First-principles data

- HfTi₆In₅ (space group Immm): r2SCAN electric field gradient (EFG) Vzz at hafnium nuclei -19.4 ×10²¹ V/m², electric field gradient asymmetry η at the hafnium nucleus 0.57, magnitude of the Hf quadrupole coupling constant 1584 MHz, highest pure quadrupole resonance frequency of hafnium 328 MHz
- Cr3Si-type Ti₃Pt, +4.5% shear strain between [001] and [110]: TM N(E) within ~0.2 eV of EF 1.199 states/eV per atom, total energy per atom referenced to zero strain 5.236 meV per atom, tangential stress 2.584 GPa
- SrYCuTe₃ (space group P2₁/m): r2SCAN+rVV10 V/N 31 Å³ per atom
- ordered Ga₁.₅Al₁.₅NSb₂ (space group P3m1): PBEsol N(E) within ~0.4 eV of EF 0.247 states/eV per atom